Computed values

PdBa6N (R-3, no. 148), point defect As_N, on 1 of 4 sublattice sites by AM05 => average DOS within approximately ±0.4 eV of the Fermi level 0.859 states/eV per atom
CdPt3Sr2Sb4 (P-4m2, no. 115) by PET-OMat-S (machine-learned potential) => volume per atom 24.9 A^3/atom
Al4BAs5 (R3m, no. 160) by PBEsol => formation enthalpy -0.22 eV atom⁻¹
PoBr (C2/m, no. 12) by r2SCAN => non-SOC r2SCAN band gap 0.64 eV
Ca2SnO4 (dicalcium stannate) (Imma, no. 74), point defect O_i by HSE06 (remark: further charges may be stable) => transition level ε(0/-2) measured from the VBM 2.89 eV, transition level ε(0/-2) measured down from the CBM 0.85 eV
PtPdRhMn (Pmmm, no. 47) by r2SCAN => orbital-resolved DOS at EF for Mn 3d (eV⁻¹ per Mn atom) 0.22, orbital-resolved DOS at EF for Rh 4d (eV⁻¹ per Rh atom) 1.27, orbital-resolved DOS at EF for Pd 4d (eV⁻¹ per Pd atom) 0.70, orbital-resolved DOS at EF for Pt 5d (eV⁻¹ per Pt atom) 0.76
SnSc4GeC2 (P-6m2, no. 187) by r2SCAN => formation enthalpy -0.77 eV atom⁻¹
Al3Ga3N5As (P3m1, no. 156) by PET-MAD-S 1.6 (machine-learned potential) => formation enthalpy -0.84 eV atom⁻¹